| Formula | Symmetry | System | Functional | Median phonon mean free path for heat conduction [nm] | Median group velocity of heat-carrying phonons [km/s] | Median phonon lifetime (heat-carrying modes) [ps] |
|---|---|---|---|---|---|---|
| SrMn2AsP | I4mm | at 600 K | r²SCAN | 7.5 | 2.2 | 3.2 |